Calculated properties

We ran DFT (r2SCAN) on ZnIn2GaSn2 (space group Ibam) and found that its reflectance (λ = 450 nm) is 81 %, its reflectance (λ = 550 nm) is 81 %, its reflectance (λ = 633 nm) is 80 % and its reflectance (λ = 650 nm) is 79 %.

When Mg6Bi2AsN (space group Fm-3m) is calculated with DFT (r2SCAN), the modulus of elasticity in shear is 37.2 GPa, the E-modulus is 93.0 GPa, the ν is 0.25, the volumetric mass density is 5.27 g cm⁻³, the bulk modulus (K) is 62.3 GPa and the Ranganathan–Ostoja-Starzewski anisotropy index is 0.19.